DFT results

Calculations on HfCrSi (space group Pnma) with r2SCAN yield a magnetization M of 0.00 μB per atom.

With HSE06, we obtain for trigonal BaSb₂O₆ (space group P3̄1m) a magnetization M of 0.00 μB per atom.

Calculations on layered hexagonal AlN with r2SCAN yield a magnetization M of 0.00 μB per atom.

With r2SCAN, we obtain for CuZr2S4 (space group Fd-3m) a magnetization M of 0.00 μB per atom.

With r2SCAN+U, we obtain for monoclinic PuNb₂O₈ (space group C2/m) a magnetization M of 0.18 μB per atom.

With r2SCAN+U, we obtain for CuMgCoF6 (space group C2/c) a magnetization M of 0.22 μB per atom.

With r2SCAN+rVV10, we obtain for 1T-ZrS2 (space group P-3m1) a magnetization M of 0.00 μB per atom.

With r2SCAN, we obtain for MnAu3In (space group P21/m) a magnetization M of 0.00 μB per atom.

With M06-SX, we obtain for monoclinic CrInTe₄ (space group P2/m) (-1.5% uniaxial strain parallel to [010]) a magnetization M of 0.00 μB per atom.

With r2SCAN, we obtain for tetragonal Ir₅CoAl₄ (space group P4/mmm) (pressurized to 5 GPa) a magnetization M of 0.28 μB per atom.

Calculations on tetragonal VCo₃Al₂ (space group P4/mmm) with LDA yield a magnetization M of 0.21 μB per atom.

With r2SCAN+rVV10, we obtain for triclinic Sc₁₅In₁₆ZrS₄₈ (space group P1) a magnetization M of 0.00 μB per atom.

Calculations on monoclinic Fe₂Rh₃Pt₄ (space group C2/m) with r2SCAN yield a magnetization M of 0.00 μB per atom.

With r2SCAN, we obtain for monoclinic HfZrSeS₅ (space group Pm) a magnetization M of 0.00 μB per atom.

With PBEsol, we obtain for cubic PuAl₃ (space group Pm3̄m) (remark: not the ground state; doubtful) a magnetization M of 1.34 μB per atom.

With r2SCAN, we obtain for AgMg2InS4 (space group Cm) a magnetization M of 0.00 μB per atom.

With r2SCAN, we obtain for trigonal MgPaPuO₆ (space group P3̄1c) a magnetization M of 0.33 μB per atom.

Calculations on trigonal CuGa (space group P3̄m1) with r2SCAN yield a magnetization M of 0.00 μB per atom.

Calculations on orthorhombic NiRh₂ (space group Immm) (using the IrRh₂ cell parameters) with HSE12s yield a magnetization M of 1.22 μB per atom.

Calculations on monoclinic C₁₀H₂₄N₂NiO₆ (space group C2) (pressurized to 4 GPa) with TASK yield a magnetization M of 0.05 μB per atom.

With r2SCAN, we obtain for triclinic K₄Nb₄B₇AsO₂₄ (space group P1) a magnetization M of 0.00 μB per atom.

With r2SCAN, we obtain for tetragonal CrPt₉Sn₂ (space group P4/mmm) a magnetization M of 0.27 μB per atom.

Calculations on orthorhombic Y₄NiSe₃ (space group Cmmm) with r2SCAN yield a magnetization M of 0.00 μB per atom.

Calculations on tetragonal CaPd₄As₂ (space group P4₂/mnm) with r2SCAN yield a magnetization M of 0.00 μB per atom.

With r2SCAN, we obtain for Sc5As2Te2 (space group Cmce) a magnetization M of 0.00 μB per atom.

Calculations on tetragonal YFe₉Al₂ (space group P4/mbm) with r2SCAN yield a magnetization M of 0.00 μB per atom.

With r2SCAN+rVV10, we obtain for orthorhombic CsCeCoSe₃ (space group Cmcm) a magnetization M of 0.00 μB per atom.

With r2SCAN, we obtain for monoclinic Cs₂PuB₂O₇ (space group C2/c) a magnetization M of 0.17 μB per atom.

Calculations on tetragonal MgHf₂Co₂Ir₂Al (space group P4̄m2) with r2SCAN yield a magnetization M of 0.00 μB per atom.

Calculations on Mg2Te3O8 (space group C2/c) with r2SCAN yield a magnetization M of 0.00 μB per atom.

With r2SCAN+U, we obtain for orthorhombic Ni₂O₃ (space group Fddd) a magnetization M of 0.00 μB per atom.

Calculations on trigonal MoRu₆Co₃ (space group P3m1) (biaxially strained by +2% in the (101̄0) plane) with r2SCAN yield a magnetization M of 0.57 μB per atom.